{"formula": "Mn2Ge", "sg": "P-62m", "case": "(10-10) surface, 5.6 Å film", "xc": "DFT (PBEsol)", "E_vac − E_F [eV]": 4.33}
{"formula": "TlSn2Br5", "sg": "I4/mcm", "case": "(102) surface, ending in Sn over Br, from the bulk band edges", "xc": "HSE06 hybrid DFT", "E_vac − E_VBM [eV]": 6.50}
{"formula": "Pd5InSi", "sg": "P4/mmm", "xc": "r2SCAN meta-GGA", "ε_2^inter(3 eV)": 9.5, "ε_2^inter(5 eV)": 4.8}
{"formula": "Sc5RhIn4", "sg": "P4/mmm", "xc": "r2SCAN meta-GGA", "magnetisation μ_0M [T]": 0.026, "spin polarization P at the Fermi energy [%]": 10}
{"formula": "ScTiCo4Al2", "sg": "P4/mmm", "xc": "r2SCAN meta-GGA", "mean Bader charge on scandium atoms [e]": 1.45, "mean Bader charge on titanium atoms [e]": 1.37, "mean Bader charge on cobalt atoms [e]": -1.47, "mean Bader charge on aluminum atoms [e]": 1.52}
{"formula": "Bi3FeO7", "sg": "P21", "xc": "r2SCAN+U", "Bi a-axis RMS displacement at 298 K [angstrom]": 0.079, "rms displacement of Bi along the b axis at 298 K [angstrom]": 0.081, "Bi c-axis RMS displacement at 298 K [angstrom]": 0.085, "Fe a-axis RMS displacement at 298 K [angstrom]": 0.077, "rms displacement of Fe along the b axis at 298 K [angstrom]": 0.080, "Fe c-axis RMS displacement at 298 K [angstrom]": 0.080}
{"formula": "SrIn2O4", "sg": "Fd-3m", "case": "at T = 300 K", "xc": "r2SCAN meta-GGA", "cubic anharmonic force as a percentage of the harmonic force at classical thermal displacements": 17, "four-phonon scattering as a percentage of all scattering of heat-carrying phonons": 4, "100 × κ_C/(κ_P + κ_C)": 6}
{"formula": "V4C2AsSe", "sg": "P-6m2", "xc": "BEEF-vdW", "density of states within about 0.2 eV of the Fermi energy [states/eV per atom]": 0.735}